We ran DFT (LDA) on brucite MgH2O2 (space group P-3m1) and found that its volume of the unit cell (5 atoms) is 37.01 Å³.
When Hg2Cd2ZnSe5 (space group I-4m2) is calculated with r2SCAN+rVV10, the volume of the unit cell (20 atoms) is 546.8 Å³.
We ran r2SCAN+D4 on AlCuBr4 (space group I-4) and found that its volume of the unit cell is 340.2 Å³, its number of atoms in the cell is 12 and its volume per atom is 28.35 Å³.
When AgW3O8 (space group C2/m) is calculated with AM05, the volume of the unit cell (24 atoms) is 596.9 Å³.